First-principles data

With PET-OMAD-S (machine-learned potential), we obtain for MgHg$_2$ZnTe$_4$ (space group No. 25) a conventional cell volume of 260.3 Å³ and a number of formula units Z of 1. Calculations on Ag$_2$CoTe$_2$ (space group No. 72) with DFT (r2SCAN) yield a conventional cell volume (20 atoms) of 436.6 Å³ and a volume per atom of 21.83 Å³. With DFT-PBEsol, we obtain for Y2TaNbO8 (space group C2) a conventional cell volume (24 atoms) of 289.8 Å³ and a volume per atom of 12.07 Å³. With PET-MAD-S 1.6 (machine-learned potential), we obtain for Mg2SSe (space group P3m1) a conventional cell volume (8 atoms) of 195.9 Å³. Calculations on MoVSe2Te2 (space group P3m1) with SCAN+rVV10 yield a conventional cell volume (6 atoms) of 137.7 Å³ and a volume per atom of 22.95 Å³. With DFT (r2SCAN), we obtain for LaMgNi$_2$Pb$_2$ (space group No. 164) a conventional cell volume of 129.2 Å³ and a number of atoms in the cell of 6. With r²SCAN+D4, we obtain for CuGaSe$_2$ (space group No. 121) a conventional cell volume (16 atoms) of 372.4 Å³. Calculations on SrAl$_2$HfO$_6$ (space group No. 155) with MACE-MPA-0 (machine-learned potential) yield a conventional cell volume (hexagonal axes) of 315.2 Å³, a number of formula units Z of 3 and a volume per atom of 10.51 Å³.